Crystal, Symmetry, Theory, "Orbital moments (spins along b, Co) [μB]"
CoRh6Zn, C2/m, r²SCAN with spin–orbit coupling, 0.079